{"formula": "ZrRuGe", "sg": "Pnma, #62", "xc": "DFT (PBEsol)", "unit cell volume [Å³]": 197.5, "number of formula units Z": 4}
{"formula": "MgMn3C", "sg": "P4mm", "xc": "DFT (r2SCAN)", "volume of the unit cell (5 atoms) [Å³]": 66.95, "volume per atom [Å³]": 13.39}
{"formula": "LiTiO2", "sg": "Pmc2_1, #26", "xc": "DFT (r2SCAN)", "cell volume [Å³]": 290.6, "number of atoms in the cell": 32}
{"formula": "hexagonal K3Sb", "xc": "DFT (LDA)", "volume of the unit cell [Å³]": 311.5, "number of atoms in the cell": 8}
{"formula": "NbPt2Cu", "sg": "Pmmm, #47", "xc": "PET-OMat-S (machine-learned potential)", "cell volume (Z = 1) [Å³]": 60.82}
{"formula": "Re5Ni", "sg": "P4/mmm", "xc": "PET-OMat-S (machine-learned potential)", "cell volume V (6 atoms) [Å³]": 86.37, "volume per atom [Å³]": 14.40}
{"formula": "YScAlN3", "sg": "P3m1", "xc": "DFT (LDA)", "cell volume (6 atoms) [Å³]": 65.73}
{"formula": "CaCoAlSi2", "sg": "I-4m2, #119", "xc": "mBEEF", "cell volume [Å³]": 161.5, "number of formula units Z": 2}